{"compound": "Pd4Sc3Sn4", "space_group": "Immm", "method": "DFT (r2SCAN)", "Re(ε) at 633 nm": 3.6, "absorptive part ε_2 of the complex permittivity for 633 nm light": 21}
{"compound": "La2P3Sc", "space_group": "P-3m1", "method": "DFT (r2SCAN)", "Re(ε) at 633 nm": 9.1, "absorptive part ε_2 of the complex permittivity for 633 nm light": 9.6}
{"compound": "Hf4Ir3Mn", "space_group": "I4/mmm", "method": "DFT (r2SCAN)", "Re(ε) at 633 nm": 8.3, "absorptive part ε_2 of the complex permittivity for 633 nm light": 22}
{"compound": "Nb6Si5", "space_group": "Ibam", "method": "DFT (r2SCAN)", "Re(ε) at 633 nm": 4.6, "absorptive part ε_2 of the complex permittivity for 633 nm light": 19}
{"compound": "CuNi5Sc6", "space_group": "Cmmm", "method": "DFT (r2SCAN)", "Re(ε) at 633 nm": -0.77, "absorptive part ε_2 of the complex permittivity for 633 nm light": 6.8}
{"compound": "AsBiSb", "space_group": "C2/m", "method": "r²SCAN+rVV10", "Re(ε) at 633 nm": 1.5, "absorptive part ε_2 of the complex permittivity for 633 nm light": 34}
{"compound": "Y2ZrIr3", "space_group": "P63/mmc", "method": "DFT (r2SCAN)", "Re(ε) at 633 nm": -0.02, "absorptive part ε_2 of the complex permittivity for 633 nm light": 25}
{"compound": "Au2SrZn", "space_group": "R-3m", "method": "DFT (r2SCAN)", "Re(ε) at 633 nm": -11, "absorptive part ε_2 of the complex permittivity for 633 nm light": 9.8}
{"compound": "O12Sr4Ti3Zn", "space_group": "Im-3m", "method": "DFT (r2SCAN)", "Re(ε) at 633 nm": 1.9, "absorptive part ε_2 of the complex permittivity for 633 nm light": 0.37}
{"compound": "SrAgZn3", "space_group": "Cmcm", "method": "DFT (r2SCAN)", "Re(ε) at 633 nm": -16, "absorptive part ε_2 of the complex permittivity for 633 nm light": 12}
{"compound": "CuAgZn3", "space_group": "Pnma", "method": "DFT (r2SCAN)", "Re(ε) at 633 nm": -20, "absorptive part ε_2 of the complex permittivity for 633 nm light": 22}
{"compound": "HfNi2Zn", "space_group": "Fm-3m", "method": "DFT (r2SCAN)", "Re(ε) at 633 nm": 3.3, "absorptive part ε_2 of the complex permittivity for 633 nm light": 14}